{"formula": "BaFeSi4O10", "sg": "P4/ncc, No. 130", "measured": "bulk modulus 62 GPa (gillespite I (tetragonal), single crystal, isothermal, static compression)", "xc": "RPBE, Reuss's bound, as under hydrostatic pressure", "bulk modulus K [GPa]": 70}
{"formula": "NbMnB", "sg": "Pmma, No. 51", "xc": "DFT-r2SCAN", "net spin moment [μ_B/atom]": 0.37}
{"formula": "CaMo2O7", "sg": "P21, No. 4", "case": "electrons", "xc": "r2SCAN + spin-orbit coupling", "remark": "The electrons are so heavy that they may hop rather than move in bands, which the calculation assumes", "max. power factor/τ (T = 300 K) [×10¹⁰ W/(m K² s)]": 3.8, "max. power factor/τ (T = 600 K) [×10¹⁰ W/(m K² s)]": 3.5, "max. power factor/τ (T = 900 K) [×10¹⁰ W/(m K² s)]": 3.0}
{"formula": "Mn3SiC", "sg": "Cmcm, No. 63", "xc": "DFT-r2SCAN", "⟨q_Bader⟩(Mn) [e]": 0.66, "⟨q_Bader⟩(Si) [e]": -0.57, "⟨q_Bader⟩(C) [e]": -1.40}
{"formula": "MgRhSi2", "sg": "Cmcm, No. 63", "xc": "r2SCAN+D3(BJ)-ATM", "ΔHf [eV atom⁻¹]": -0.54}
{"formula": "PbTi2O6 (10-1) surface", "sg": "C2/m, No. 12", "xc": "DFT-r2SCAN", "surface ionisation energy [eV]": 7.28}
{"formula": "SrLaAgS3", "sg": "C2/m, No. 12", "xc": "r2SCAN+rVV10", "band center ε_3p − E_VBM of occupied S states [eV]": -2.33}
{"formula": "Zn2TeSe", "sg": "P3m1, No. 156", "case": "neutral vacant Zn site, Wyckoff 1b, x = 1/3, y = 2/3, z = 0.47, under zinc-rich conditions", "xc": "r2SCAN+rVV10", "formation energy without structural relaxation [eV]": 2.66, "total magnetic moment change ΔM [μB]": 0.0}
{"formula": "B2 FeCo", "xc": "r2SCAN, with independent particles", "Im(ñ) of the film at 193 nm": 1.44, "Re(ñ) of the film at 193 nm": 1.08}
{"formula": "Sc2RuZn4", "sg": "P4/nmm, No. 129", "xc": "DFT-r2SCAN", "Sc 3d partial density of states at the Fermi level per eV per Sc atom": 0.12, "Ru 4d partial density of states at the Fermi level per eV per Ru atom": 0.25, "Zn 3d partial density of states at the Fermi level per eV per Zn atom": 0.004}
{"formula": "interface of KxNa1−xTaO3 (x = 0.5) with SrTiO3 grown on K0.5Na0.5TaO3(001)", "xc": "a dielectric-dependent hybrid + spin-orbit coupling", "remark": "this method failed a lab check: barrier for electrons", "CBO (SrTiO3 − K0.5Na0.5TaO3) [eV]": -0.030}
{"formula": "CsCa3O (113) surface", "sg": "P4/nmm, No. 129", "xc": "DFT-r2SCAN", "γ_surf [J/m2]": 0.17}
{"formula": "Cd2SnSiAs4", "sg": "I-4, No. 82", "xc": "r2SCAN+rVV10 and r2SCAN", "elastic constant C16 [GPa]": 0.6}
{"formula": "zinc-blende ZnS", "sg": "F-43m, No. 216", "measured": "electronic permittivity 5.2 (sphalerite), refractive index 2.26 (zincblende, at 3000 nm); ZnS (wurtzite, P63mc): size of the birefringence 0.02", "xc": "PBEsol+U+D3(BJ)-ATM", "⟨ε∞⟩": 5.834, "static refractive index n(0) averaged over directions": 2.416, "signed birefringence (nε − nω)": 0.000}
{"formula": "Zr3FeIr2ZnAl2", "sg": "Amm2, No. 38", "xc": "DFT-r2SCAN", "maximum sphere-projected spin moment [μB]": 2.32}
{"formula": "Cs2Rb4ZnFeO5", "sg": "Cm, No. 8", "xc": "r2SCAN+U", "mean Fe spin moment together with the spin it induces in its surroundings [μB]": 4}